{"formula": "CuAlGeSe4", "sg": "I-4", "xc": "DFT-r2SCAN", "highest polar longitudinal frequency [cm-1]": 374}
{"formula": "SrCu2Al9", "sg": "P6/mmm", "xc": "PET-OMat-S (machine-learned potential)", "lowest optical phonon at the zone centre (negative if imaginary) [cm⁻¹]": -42.02}
{"formula": "(30-31) Nb2WC3 surface", "sg": "P-62m", "xc": "DFT-r2SCAN", "surface energy [J/m2]": 2.7}
{"formula": "ZrTe6Cl6", "sg": "Pbcm", "xc": "r2SCAN+rVV10", "formation energy [eV/atom]": -1.0}
{"formula": "CoCrSe4", "sg": "P2/m", "xc": "r2SCAN+rVV10", "site moments (Co) [μB]": 0.32, "site moments (Cr) [μB]": 2.62}
{"formula": "Sn4S5", "sg": "I4/m", "xc": "DFT (LDA)", "lowest optical phonon at the zone centre (negative if imaginary) [cm⁻¹]": 67.68}
{"formula": "Rb2ThRe2N6", "sg": "C2/m", "xc": "DFT-r2SCAN", "calculated least direct gap [eV]": 1.88, "calculated band gap with spin-orbit coupling [eV]": 1.40}
{"formula": "Sr3NiInO6", "sg": "C2/c", "xc": "r2SCAN+U", "mean field temperature [K]": 8.3, "Curie Weiss temperature [K]": 8.3, "magnon bandwidth [meV]": 9.3}
{"formula": "Cs2OsO5", "sg": "Fmm2", "xc": "r2SCAN+rVV10", "formation energy [eV/atom]": -1.5}
{"formula": "MoNiP8", "sg": "P-31c", "xc": "DFT-r2SCAN", "remark": "metallic, and in good metals electrons carry most of the heat", "bulk over shear modulus": 1.28, "longitudinal sound speed [km/s]": 8.10, "transverse sound speed [km/s]": 5.01, "mean sound speed [km/s]": 5.53, "Debye temperature [K]": 671, "minimum lattice thermal conductivity [W/(m K)]": 1.7}
{"formula": "VMoNi4", "sg": "C2/m", "xc": "DFT-r2SCAN", "interband ε2 (0.5 eV)": 48, "interband ε2 (0.75 eV)": 41, "interband ε2 (1 eV)": 38, "interband ε2 (1.25 eV)": 41, "interband ε2 (1.5 eV)": 39, "interband ε2 (2 eV)": 35}
{"formula": "AgBTeS", "sg": "Cc", "xc": "Boltzmann equation in the hybrid HSE06", "share of the lattice thermal conductivity that is tunnelling between modes at 300 K by the Boltzmann equation in HSE06 [%]": 14.41, "ratio of the best direction's lattice thermal conductivity to the worst's at 300 K by the Boltzmann equation in HSE06": 1.86, "lattice thermal conductivity in its worst direction at 300 K by the Boltzmann equation in HSE06 [W/(m K)]": 0.68, "mean width of the phonons, as a share of their frequency, at 300 K by the Boltzmann equation in HSE06 [%]": 5.29, "mean lattice thermal conductivity in HSE06 at 300 K [W/(m K)]": 0.956}
{"formula": "NaCl-type CsH", "xc": "WC", "bulk modulus [GPa]": 11, "lab value": "bulk modulus = 8 GPa (NaCl structure)"}
{"formula": "(010) ordered In0.5Ga1.5NSb surface", "sg": "Cm", "case": "5.7 Å film", "xc": "DFT-HSE06", "calculated smallest direct gap [eV]": 1.290}
{"formula": "I41md NbP(101) on C2/m AlNbO4(110)", "xc": "r2SCAN+rVV10", "shortest distance across [Å]": 2.08, "interface dipole [eV]": 0.30}
{"formula": "ReMn2Ga", "sg": "Fm-3m", "xc": "WC", "remark": "doubtful: the average over energy may be far from the value at the Fermi level itself, and can even change the other way", "density of states within about 0.2 eV of the Fermi level [states/eV per atom]": 0.668}
{"formula": "NiRu3Sb8", "sg": "P2/m", "case": "Mössbauer signal from 99Ru nuclei", "xc": "DFT-r2SCAN", "mean isomer shift against Ru metal [mm/s]": -0.56}
{"formula": "AgCu2PS4", "sg": "I-42m", "case": "at 300 K", "xc": "DFT-r2SCAN", "lattice thermal conductivity within one 100 nm grain (a) [W/(m K)]": 0.96, "lattice thermal conductivity within one 100 nm grain (b) [W/(m K)]": 0.96, "lattice thermal conductivity within one 100 nm grain (c) [W/(m K)]": 0.74}
{"formula": "LaAuO2", "sg": "P6_3/mmc", "xc": "r2SCAN shifted to the HSE06 gap", "onset of direct absorption at 1 per μm [eV]": 3.94, "calculated onset above band gap [eV]": 0.20, "onset of direct absorption at 10 per μm [eV]": 4.23, "direct absorption at 589 nm [per μm]": 0.00, "efficiency of an ideal solar cell 0.5 μm thick by direct absorption [%]": 0.1}
{"formula": "ZnO", "case": "N migration by the interstitial mechanism, wurtzite, charge +1, unpaired electrons: 2", "xc": "DFT-r2SCAN", "remark": "this method missed its lab check", "migration barrier (in all three dimensions) [eV]": 2.77}
{"formula": "Sc4As3Te", "sg": "P63/mmc", "xc": "DFT-r2SCAN", "resistivity times mean free path along worst axis [×10⁻¹⁶ Ω m²]": 450}
{"formula": "ordered Cd0.2Zn0.8O", "sg": "I-4m2", "case": "point defect Zn_i", "xc": "r2SCAN with HSE06 band edges", "remark": "further charges may be stable", "transition level above valence band (+2/+1) [eV]": 1.80, "transition level below conduction band (+2/+1) [eV]": 0.08, "transition level above valence band (+1/0) [eV]": 1.86, "transition level below conduction band (+1/0) [eV]": 0.02}
{"formula": "RbPaS3", "sg": "Pm-3m", "case": "P on S's site", "xc": "r2SCAN+rVV10 with HSE06 band edges", "zero phonon line (electron capture at charge 0) [eV]": 1.27, "relaxation energy (electron capture at charge 0) [eV]": 0.40, "mean phonon energy (electron capture at charge 0) [meV]": 26, "lower bound on the Huang Rhys factor (electron capture at charge 0)": 15.4, "classical barrier to nonradiative capture (electron capture at charge 0) [eV]": 0.47, "emission peak if radiative (electron capture at charge 0) [eV]": 0.87}
{"formula": "Rb3Na2IrO6", "sg": "C2/m", "xc": "DFT-r2SCAN", "plasma frequency [eV]": 0.91, "rms Fermi velocity [×10⁵ m/s]": 0.95, "resistivity times mean free path [×10⁻¹⁶ Ω m²]": 60.4, "lowest plasma frequency [eV]": 0.69, "highest plasma frequency [eV]": 1.11, "resistivity times mean free path along best axis [×10⁻¹⁶ Ω m²]": 42.6}
{"formula": "CaTa2Al4", "sg": "I4/mmm", "xc": "DFT-r2SCAN", "unscreened plasma energy of free electrons [eV]": 4.09, "least unscreened plasma energy over polarisations [eV]": 3.63, "lowest plasmon [eV]": 16.62, "sunlight absorbed by an opaque piece [%]": 44, "daylight through a 10 nm film [%]": 27, "width of hyperbolic range [eV]": 0.00}
{"formula": "Sc6C2NS3", "sg": "C2/m", "xc": "DFT-r2SCAN", "bulk modulus [GPa]": 138}
{"formula": "GaAl2N3", "sg": "Cc", "case": "point defect H_i", "xc": "DFT-r2SCAN", "binding energy of one added H atom [eV]": -2.94, "volume that one added H atom takes up [Å³]": 7.9, "change of the cell's net moment with one H atom added [μB]": 1}
{"formula": "V2ZnN", "sg": "P6_3/mmc", "xc": "DFT-r2SCAN", "elastic constant (C11) [GPa]": 343, "elastic constant (C12) [GPa]": 69.2, "elastic constant (C13) [GPa]": 106, "elastic constant (C33) [GPa]": 282, "elastic constant (C44) [GPa]": 113}
{"formula": "ordered Ga0.75Al0.25P", "sg": "I-42m", "xc": "a fit to the RPA's screening (on r2SCAN's bands)", "inverse range of the screening [Å⁻¹]": 1.23}
{"formula": "PdPt7Si4", "sg": "I-42m", "xc": "WC", "formation energy [eV/atom]": -0.7}
{"formula": "CaNi2TeO6", "sg": "R3", "xc": "r2SCAN+U", "mean Bader basin volume (Ca) [Å³]": 11.2, "mean Bader basin volume (Ni) [Å³]": 9.3, "mean Bader basin volume (Te) [Å³]": 8.8, "mean Bader basin volume (O) [Å³]": 12.7}
{"formula": "Li8NpTe6", "sg": "R-3", "xc": "r2SCAN+rVV10", "formation energy [eV/atom]": -1.1}